DFT results

Cu3AgRu2 (space group Amm2, No. 38) by PBEsol → Debye temperature from elastic constants 317.5 K
CdSrBaP2 (space group Cmc21, No. 36) by PBE0 → Debye temperature from elastic constants 269.0 K